| Formula | Symmetry | Method | Remark | Formation energy per atom [eV per atom] |
|---|---|---|---|---|
| tin telluride SnTe$_{3}$ | R$\bar{3}$m | DFT-r2SCAN | - | 0.0 |
| Zr-Fe-Cu compound Zr$_{2}$FeCu | P4/mmm | DFT-r2SCAN | - | -0.1 |
| orthoferrite YbFeO3 | Pnma | HSE06+D3 | - | -2.7 |
| Tl3SeCl | C2/m | DFT-PBEsol | doubtful: it includes the strain energy of another functional's geometry | -0.5 |
| rhombohedral AgTaO$_{3}$ | R3c | r2SCAN+D4 | - | -2.3 |
| Mg-Ni-Zn compound MgNiZn$_{11}$ | C2/m | DFT-r2SCAN | - | -0.1 |
| CaPtOF2 | P-3m1 | DFT-r2SCAN | - | -2.4 |
| CaInGe | P-62m | DFT-r2SCAN | - | -0.5 |
| strontium manganese gold phosphide SrMnAuP | P4/nmm | DFT-r2SCAN | - | -0.9 |
| NaOsAsO6 | C2 | DFT-r2SCAN | - | -1.3 |
| bismuth tantalum oxide Bi$_{4}$Ta$_{2}$O$_{11}$ | P$\bar{1}$ | DFT-r2SCAN | - | -2.1 |
| barium neodymium molybdenum oxide Ba$_{2}$NdMoO$_{6}$ | C2/m | r2SCAN+U | - | -3.0 |